## tetragonal Co3PdNi2 (P4/mmm)
EAM (force field) results
unit-cell volume: 70.56 Å³
number of formula units Z: 1

## tetragonal Li4OBr2 (I4/mmm)
PET-MAD-S 1.6 (machine-learned potential) results
cell volume V: 211.0 Å³
number of atoms in the cell: 14
volume per atom: 15.07 Å³

## hexagonal MgWN2 (P6_3mc)
r²SCAN+SOC results
conventional cell volume (Z = 2): 86.52 Å³

## orthorhombic Sm2Ni2In (Cmmm)
PBEsol results
unit cell volume (10 atoms): 208.4 Å³

## monoclinic HfTiO4 (P2_1)
PBEsol results
unit cell volume (12 atoms): 120.7 Å³

## tetragonal Ir2NiSn (P4/mmm)
HISS results
unit-cell volume (Z = 1): 57.08 Å³
volume per atom: 14.27 Å³

## AlPO4-34
r2SCAN results
unit cell volume (hexagonal axes): 2466 Å³
number of atoms in the cell: 108

## Na2SO4 (Fd-3m)
PBE results
unit cell volume: 661.4 Å³
number of formula units Z: 8

## monoclinic Rb2PaI4Br2 (C2/m)
r²SCAN+rVV10 results
unit cell volume: 751.7 Å³
number of atoms in the cell: 18

## CrMoN2 (P-6m2)
MACE-MPA-0 (machine-learned potential) results
remark: not the ground state
conventional cell volume: 38.18 Å³
number of formula units Z: 1
volume per atom: 9.546 Å³

## Pt4In (Imma)
HSE03 results
cell volume (20 atoms): 324.3 Å³
volume per atom: 16.22 Å³

## AcCuPu2N4 (Cmcm)
r2SCAN results
volume of the unit cell: 478.7 Å³
number of formula units Z: 4

## monoclinic ErCuO2 (P2/c)
r²SCAN+U results
cell volume (8 atoms): 112.2 Å³

## rhombohedral Ba3PtAu2P3 (R32)
r2SCAN results
unit cell volume (hexagonal axes, Z = 3): 683.2 Å³
volume per atom: 25.30 Å³

## rhombohedral Eu9O6N2Cl2 (R-3m)
PBE results
volume of the conventional unit cell (hexagonal axes): 1058 Å³
number of atoms in the cell: 57

## monoclinic AuSn2 (C2/c)
MACE-MPA-0 (machine-learned potential) results
unit cell volume (Z = 4): 294.1 Å³